formula, space group, functional, result
PbLaAgS2Se, Cmcm, MACE-MPA-0 (machine-learned potential), unit cell volume (24 atoms) 642.1 Å³; volume per atom 26.75 Å³
Co2InGe, Fm-3m, PET-OMat-S (machine-learned potential), unit cell volume (Z = 4) 223.3 Å³
TaRuBi, F-43m, LAK, unit cell volume 256.3 Å³; number of formula units Z 4
Sc3ZrN4, Cmmm, GGA-PBEsol, unit cell volume (16 atoms) 180.5 Å³
Ba2Zn, I4/mmm, vdW-DF3-opt2, unit cell volume (Z = 2) 246.1 Å³
Y5Zr3Ni16As12, P-62m, r2SCAN meta-GGA, unit cell volume 545.0 Å³; number of atoms in the cell 36
TaSnS4, P2/m, optB88-vdW, unit cell volume (Z = 1) 134.9 Å³
RhPtAl2, P4/mmm, r2SCAN meta-GGA, unit cell volume (4 atoms) 55.18 Å³; volume per atom 13.80 Å³
CaPtZnGa, R3m, GGA-PBEsol, unit cell volume (hexagonal axes) 244.6 Å³; number of formula units Z 3
La3FeInS7, P6_3, r2SCAN meta-GGA, unit cell volume 568.8 Å³; number of atoms in the cell 24; volume per atom 23.70 Å³
Tc5ZnGa3Si6, P-1, r2SCAN meta-GGA, unit cell volume 398.1 Å³; number of formula units Z 2
DyFe2Si2, I4/mmm, r2SCAN meta-GGA, unit cell volume 155.1 Å³; number of atoms in the cell 10
L12 Pt3Sn, Pm-3m, mBEEF, unit cell volume (Z = 1) 62.83 Å³
TaIrSi, Pnma, GGA-PBEsol, unit cell volume 174.5 Å³; number of atoms in the cell 12; volume per atom 14.54 Å³
CsAgS3, C2/c, GGA-PBEsol, unit cell volume (Z = 4) 536.7 Å³
FeSi5, I4/mcm, r2SCAN+rVV10, unit cell volume (Z = 4) 308.6 Å³